triclinic In-Ga-Sn compound In₃Ga₂Sn₃ (space group P1̄) by r²SCAN → electric field gradient Vzz at Ga -5.10 ×10²¹ V/m², (Vxx − Vyy)/Vzz at the Ga site 0.76, size of the Ga NMR quadrupolar coupling CQ 21.1 MHz, highest zero-field quadrupole resonance frequency of the Ga nuclei 11.5 MHz